compound & space group & method & lowest optical phonon at the zone centre (negative if imaginary) [cm⁻¹] \\
\hline
ordered W₀.₅Mo₀.₅Pt & P4/mmm & DFT-PBEsol & 94.48 \\
HfTeSe & C2/m & optB88-vdW & 54.69 \\